r2SCAN+U run on VCaO3 (C2/c) (remark: has imaginary modes) finished: min. phonon freq. (imag. as negative) = -71 1/cm
r2SCAN+D3 run on zinc blende indium phosphide (F-43m) finished: second-order elastic constant C33 = 100 GPa, second-order elastic constant C44 = 46.3 GPa, second-order elastic constant C66 = 46.3 GPa [measured: C44 44.2 GPa (zinc-blende, single crystal, 298 K, average of three measurements, ultrasound velocity)]
r²SCAN run on Ta2Mn3Se8 (Pbam) finished: Mn 3d projected DOS at the Fermi level (states/eV per Mn atom) = 0.29, Ta 5d projected DOS at the Fermi level (states/eV per Ta atom) = 0.50, Se 4p projected DOS at the Fermi level (states/eV per Se atom) = 0.060
r²SCAN run on Fe25Mo4 (I-43m) finished: formation energy per atom = 0.14 eV/atom
r2SCAN+U run on orthorhombic copper germanate (Pmma) finished: E above hull = 19 meV per atom, calculated density = 5.07 g/cm³ [measured: density 5.11 g/cm³]
r2SCAN+rVV10 run on CuIn (Pmma) finished: volume = 16.8 Å³ per atom
r2SCAN shifted to the HSE06 gap run on Sr17Ge6N14 (P-1) finished: real part of the refractive index at 589 nm with the electric field 42° off the a axis = 2.35, n (λ = 589 nm, E at 42° to b) = 2.56, principal refractive index at 589 nm (axis inclined 46° to c) = 3.08
r²SCAN run on SnZn8Au6 (R-3) finished: shortest Au–Zn bond length = 2.54 angstrom, shortest Au–Sn bond length = 2.79 angstrom